Calculated properties

formula  space group  case  functional  result
strontium zincate  Pnma  Zn 2p3/2 core-level photoemission  HSE06  binding energy relative to the valence band maximum 1016.64 eV
inverse spinel nickel(II) aluminate  Imma  O 1s core-level photoemission, reference: IrO2, in space group 136  r2SCAN  binding energy relative to the valence band maximum 530.29 eV; ΔBE 0.29 eV; core-level shift excluding final-state screening -1.99 eV; final-state relaxation component of ΔBE 2.28 eV
skutterudite IrP3  Im-3  P 2p3/2 core level  HSE06  binding energy relative to the valence band maximum 130.22 eV
chalcopyrite zinc silicon diphosphide  I-42d  Si 2p core-level photoemission, reference: silicon, in space group 227  r2SCAN  binding energy relative to the valence band maximum 99.84 eV; ΔBE 1.05 eV; core-level shift excluding final-state screening 0.86 eV; final-state relaxation component of ΔBE 0.19 eV
aluminum(III) oxide  Pbcn  O 1s core-level photoemission  HSE06  binding energy relative to the valence band maximum 527.19 eV
beta-gallium monoselenide  P63/mmc  Ga 2p core-level photoemission, reference: gallium, in space group 64  r2SCAN  binding energy relative to the valence band maximum 1117.19 eV; ΔBE 0.79 eV; core-level shift excluding final-state screening -0.10 eV; final-state relaxation component of ΔBE 0.89 eV
α-germanium(II) telluride  -  Te 3d core-level photoemission, reference: NiTe2, in space group 164  r2SCAN  binding energy relative to the valence band maximum 572.79 eV; ΔBE 0.17 eV; core-level shift excluding final-state screening -0.24 eV; final-state relaxation component of ΔBE 0.40 eV
In2WO4  P-3m1  In 3d core-level photoemission, reference: indium, in space group 139  r2SCAN  binding energy relative to the valence band maximum 444.32 eV; ΔBE 0.42 eV; core-level shift excluding final-state screening -1.28 eV; final-state relaxation component of ΔBE 1.70 eV
γ-tellurium(IV) oxide  -  Te 3d core-level photoemission, reference: NiTe2, in space group 164  r2SCAN  binding energy relative to the valence band maximum 574.87 eV; ΔBE 2.25 eV; core-level shift excluding final-state screening 0.26 eV; final-state relaxation component of ΔBE 1.99 eV
zirconium(IV) oxide  P42/nmc  Zr 3d core-level photoemission, reference: zirconium, in space group 194  r2SCAN  binding energy relative to the valence band maximum 179.50 eV; ΔBE 0.70 eV; core-level shift excluding final-state screening -1.37 eV; final-state relaxation component of ΔBE 2.07 eV
Ru2Si3  Pbcn  Si 2p3/2 core level  HSE06  binding energy relative to the valence band maximum 99.40 eV
MnSeO4  Cmcm  Se 3d5/2 core level  HSE06  binding energy relative to the valence band maximum 57.54 eV
orthorhombic yttrium monoaluminate  -  Y 3d core-level photoemission, reference: yttrium, in space group 194  r2SCAN  binding energy relative to the valence band maximum 155.04 eV; ΔBE -0.76 eV; core-level shift excluding final-state screening -3.15 eV; final-state relaxation component of ΔBE 2.39 eV
CaCuO2  P4/mmm  Ca 2p3/2 core-level photoemission  HSE06  binding energy relative to the valence band maximum 343.37 eV
BiGaTeCl4  I-4  Cl 2p3/2 core-level photoemission  HSE06  binding energy relative to the valence band maximum 196.94 eV